First-principles data

CrIr₂Mg [P4/mmm] by r²SCAN -> shear modulus 109 GPa, Young's modulus 276 GPa, Poisson ratio 0.26, density 13.5 g/cm³, hydrostatic bulk modulus 193 GPa, universal anisotropy index 0.81